Calculations on PtCoO2 in R-3m with SevenNet-0 (machine-learned potential) yield a unit cell volume (hexagonal axes) of 126.8 Å³ and a number of formula units Z of 3. Calculations on titanium dioxide (TiO$_{2}$) in P3$_{2}$21 with DFT (PBEsol) yield a unit cell volume of 177.3 Å³ and a number of formula units Z of 3.